| Formula | Symmetry | System | experimental value | Theory | Remark | Result |
|---|---|---|---|---|---|---|
| Zn<sub>3</sub>AuNi<sub>2</sub>Hf<sub>3</sub> | P-62m, no. 189 | - | - | DFT-r2SCAN | - | lightness (L*) 81; a* -4; b* coordinate in CIELAB colour space 2; CIELAB chroma C* 4 |
| Ga<sub>2</sub>RuNiSc<sub>2</sub> | Pmma, no. 51 | 1/1 superlattice | - | DFT-r2SCAN | - | mass density 6.848 g/cm^3; average nearest-neighbour interatomic distance 2.631 Å; length of lattice vector a 5.190 Å; unit-cell edge length b 5.162 Å; c lattice constant 7.043 Å; mean bond length at the Ru site for 12-fold coordination 2.785 Å |
| LaScO3 | P63/mmc | - | LaScO3 (perovskite, Pnma): density 5.786 g/cm³ (from unit-cell volume) | DFT-r2SCAN | - | G 63.1 GPa; Young's modulus 166 GPa; ν 0.31; mass density 5.11 g/cm^3; bulk modulus of elasticity 148 GPa; A<sub>U</sub> 0.24 |
| LiSb<sub>3</sub>O<sub>4</sub>I<sub>2</sub> | Amm2, no. 38 | - | - | r2SCAN shifted to the HSE06 gap + spin-orbit coupling | - | refractive index n along [100] at λ = 589 nm 2.92; refractive index at 589 nm for light polarized along b 2.94; c-axis refractive index at 589 nm 2.70 |
| Al<sub>4</sub>Ni<sub>5</sub>Fe | P4/mmm, no. 123 | - | - | DFT-r2SCAN | - | main component V<sub>zz</sub> of the EFG tensor at Fe -1.04 ×10²¹ V/m²; EFG asymmetry parameter η at the Fe site 0.00 |
| BiCuS | P1 | - | - | r2SCAN + spin-orbit coupling | The undoped crystal's own electrons and holes change the coefficient by 10 μV/K or more up to 10²¹ per cm³ at 300 K, up to 10²¹ at 600 K and up to 10²¹ at 900 K, and the second set's often at heavier doping and lower temperature too. Those values, of which some even have their sign reversed, hang on the overlap, and on giving electrons and holes the same relaxation time. r2SCAN can close a real gap. HSE06 gives these bands no gap | intrinsic Seebeck coefficient along the least conductive principal axis at 300 K 37 μV K⁻¹; intrinsic Seebeck coefficient along the least conductive principal axis at 600 K 40 μV K⁻¹; intrinsic Seebeck coefficient along the least conductive principal axis at 900 K 42 μV K⁻¹ |
| HgAsP | P3m1, no. 156 | - | - | r2SCAN + spin-orbit coupling | The undoped crystal's own electrons and holes change the coefficient by 10 μV/K or more up to 10¹⁹ per cm³ at 600 K and up to 10¹⁹ at 900 K, and the second set's often at heavier doping and lower temperature too. Those values, of which some even have their sign reversed, hang on the gap, and on giving electrons and holes the same relaxation time. r2SCAN usually makes a gap too narrow. HSE06 gives these bands a gap of 0.61 eV | intrinsic a-axis conductivity per unit relaxation time (σ<sub>a</sub>/τ) at T = 300 K 0.00089 ×10¹⁸ per Ω m s; intrinsic a-axis conductivity per unit relaxation time (σ<sub>a</sub>/τ) at T = 600 K 0.19 ×10¹⁸ per Ω m s; intrinsic a-axis conductivity per unit relaxation time (σ<sub>a</sub>/τ) at T = 900 K 1.4 ×10¹⁸ per Ω m s; intrinsic c-axis conductivity normalised by the relaxation time τ at 300 K 0.0013 ×10¹⁸ per Ω m s; intrinsic c-axis conductivity normalised by the relaxation time τ at 600 K 0.27 ×10¹⁸ per Ω m s; intrinsic c-axis conductivity normalised by the relaxation time τ at 900 K 2.1 ×10¹⁸ per Ω m s |
| SnRhTi | Cm, no. 8 | - | - | DFT-HSE06 | - | optical permittivity ε<sub>opt</sub> 21.8; optical index n 4.67; birefringence Δn 0.133; reflectivity below the band gap 0.419; high-frequency polarizability α<sub>∞</sub> 11.6 Å³ per formula unit |
| V<sub>3</sub>Rb<sub>2</sub>O<sub>8</sub> | P4bm, no. 100 | - | - | r2SCAN+U and HSE06 | - | maximum longitudinal piezoelectric stress coefficient 0.38 C/m²; largest longitudinal piezoelectric charge coefficient 12.1 pC/N; highest piezoelectric d constant for shear deformation 25.5 pC/N; absolute hydrostatic piezoelectric constant d<sub>h</sub> 8.0 pC/N; maximum longitudinal piezoelectric voltage coefficient 200 mV m/N; maximum k_t² 4.9 % |
| AlPtCuTi | F-43m, no. 216 | - | - | PET-OMat-S (machine-learned potential) | - | mean atomic volume 14.6 Å^3/atom |
| SrCaCu2H6 | C2/c | - | - | DFT-r2SCAN | - | m<sub>h</sub>* (2° from a*) 0.27 m_0; hole effective mass at 2° from the c axis 1.8 m_0; m*<sub>h</sub>,b 2.3 m_0 |
| SnSbBS<sub>4</sub> | P2<sub>1</sub>, no. 4 | - | - | r2SCAN+rVV10 | - | theoretical direct band gap 1.97 eV; theoretical E<sub>g</sub>^SOC 1.77 eV |